Calculated properties

CuTaTe2 (P21/m) by DFT-r2SCAN => states at Fermi level with spin-orbit coupling 0.30 per eV per atom
Hf$_{4}$ZnC$_{2}$ (Cmcm, no. 63) by DFT-r2SCAN => states at Fermi level with spin-orbit coupling 0.38 per eV per atom, cohesive energy with spin-orbit coupling 6.55 eV/atom
La3CSb (Cmcm) by r2SCAN+rVV10 => states at Fermi level with spin-orbit coupling 0.64 per eV per atom
Ba$_{3}$LaHf$_{2}$O$_{9}$ (P$\bar{3}$m1, no. 164) by DFT-r2SCAN => states at Fermi level with spin-orbit coupling 0.64 per eV per atom
Au$_{8}$In$_{2}$Ga (Immm, no. 71) by DFT-r2SCAN => states at Fermi level with spin-orbit coupling 0.28 per eV per atom
Ti$_{2}$MnFePt$_{2}$Al$_{2}$ (P$\bar{4}$m2, no. 115) by DFT-r2SCAN => states at Fermi level with spin-orbit coupling 0.18 per eV per atom, cohesive energy with spin-orbit coupling 5.06 eV/atom
FeAu$_{8}$ (I4/mmm, no. 139) by DFT-r2SCAN => states at Fermi level with spin-orbit coupling 0.41 per eV per atom
SrSnP (P4/nmm, no. 129) by r2SCAN+rVV10 => states at Fermi level with spin-orbit coupling 0.27 per eV per atom